formula  symmetry  functional  remark  result
Cu4Mg5S7  P-3m1, #164  DFT-r2SCAN  -  cell volume V 260.2 Å³; number of atoms in the cell 16
Bi(IO3)2Cl  C2, #5  vdW-DF3-opt2  -  cell volume V (20 atoms) 389.2 Å³; volume per atom 19.46 Å³
Mg3Cd2ZnTe6  P3m1, #156  DFT-HSE06  -  cell volume V (12 atoms) 401.8 Å³
K2TeBr4I2  C2/m, #12  DFT-HSE06  -  cell volume V 708.3 Å³; number of atoms in the cell 18; volume per atom 39.35 Å³
Cs8Na2Pb2(N3)S6  P-1, #2  DFT-r2SCAN  -  cell volume V (Z = 2) 1489 Å³
Rb2SrXeO6  Fm-3m, #225  DFT-r2SCAN  -  cell volume V (40 atoms) 640.4 Å³
Na2Cu3MgO6  P-1  DFT-r2SCAN  -  cell volume V (12 atoms) 128.4 Å³; volume per atom 10.70 Å³
PdPtAg2  F222, #22  DFT-HSE06  -  cell volume V 259.0 Å³; number of atoms in the cell 16
Se5S  C2  DFT-r2SCAN  -  cell volume V (Z = 2) 347.5 Å³
rock-salt AlAs  Fm-3m  DFT-PBE  -  cell volume V 149.2 Å³; number of atoms in the cell 8
ZrSn2S3Se3  P3m1  HSE06+D3(BJ)  -  cell volume V (Z = 1) 206.6 Å³
LuCr2Si2  I4/mmm, #139  HSEsol  -  cell volume V 164.1 Å³; number of atoms in the cell 10
Sb2Te2Se3  C2/m, #12  SevenNet-l3i5+D3(BJ) (machine-learned potential)  doubtful: it relaxed to a cell whose proportions differ from the given one's by over 8%  cell volume V 417.6 Å³; number of atoms in the cell 14
Hf5Te4  I4/m, #87  DFT-r2SCAN  -  cell volume V 435.6 Å³; number of atoms in the cell 18; volume per atom 24.20 Å³
La4GePTe2  P2/m  WC  -  cell volume V (8 atoms) 245.9 Å³
Ta5VFeIr  Pmm2  r2SCAN+rVV10  -  cell volume V 126.9 Å³; number of atoms in the cell 8
ZrTi3O8  Pmmm  GFN1-xTB (tight binding)  -  cell volume V (12 atoms) 118.7 Å³; volume per atom 9.895 Å³
cubic ReO3  Pm-3m, #221  SG4  -  cell volume V 53.47 Å³; number of formula units Z 1
CaFe(NO)(CN)5·4H2O  P-1  r2SCAN+rVV10  -  cell volume V (52 atoms) 599.0 Å³; volume per atom 11.52 Å³
SrLaSn2O6  R32  DFT-PBE  -  cell volume V (hexagonal axes) 439.7 Å³; number of atoms in the cell 30
Mg3Bi2S2Cl8  C2/m, #12  r2SCAN+D3(BJ)  -  cell volume V (Z = 2) 727.5 Å³
Y2ZrScP2  Immm, #71  DFT (LDA)  -  cell volume V (12 atoms) 235.6 Å³
In2Cd3SnO8  Cm  SevenNet-0 (machine-learned potential)  -  cell volume V 417.8 Å³; number of formula units Z 2; volume per atom 14.92 Å³
BaTc2Bi2  I4/mmm, #139  r2SCAN+rVV10  -  cell volume V (Z = 2) 265.6 Å³
vacancy-ordered double perovskite Rb2MnCl6  -  DFT-PBE  -  cell volume V (36 atoms) 1045 Å³
ScLuAl2O6  P-3m1  DFT-r2SCAN  -  cell volume V (10 atoms) 107.4 Å³; volume per atom 10.74 Å³
TaWSSe3  P3m1, #156  PBE+D3(BJ)  -  cell volume V 119.6 Å³; number of atoms in the cell 6; volume per atom 19.93 Å³
In6AlGaPtO8  F-43m, #216  DFT-HSE06  -  cell volume V (68 atoms) 993.7 Å³
Ag2InBS4  I-4, #82  r2SCAN+D3(BJ)  -  cell volume V (Z = 2) 318.4 Å³
MgSc2SeSTe2  P1, #1  DFT-PBEsol  -  cell volume V 217.0 Å³; number of atoms in the cell 7; volume per atom 31.01 Å³
CoPtSi4  P4/mmm, #123  PET-OMat-S (machine-learned potential)  -  cell volume V 86.48 Å³; number of formula units Z 1
Ti3TaN  Pm-3m, #221  DFT-r2SCAN  -  cell volume V (Z = 1) 72.20 Å³; volume per atom 14.44 Å³